r2SCAN+rVV10 run on RuBr3Cl (Cmcm) finished: energy above hull = 0.0 meV/atom, cohesive energy = 2.96 eV/atom, density = 4.76 g/cm³
r2SCAN+rVV10 run on AuInZrTe3 (P2_1/m) finished: energy above hull = 87 meV/atom, cohesive energy = 3.92 eV/atom, density = 7.60 g/cm³, formation energy with spin-orbit coupling = -0.583 eV/atom
r2SCAN+rVV10 run on NaTlBr3 (C2/c) finished: energy above hull = 53 meV/atom, cohesive energy = 2.68 eV/atom, density = 4.92 g/cm³, formation energy with spin-orbit coupling = -1.071 eV/atom
r2SCAN+U run on CdCo4O8 (C2/m) finished: energy above hull = 63 meV/atom, density = 5.39 g/cm³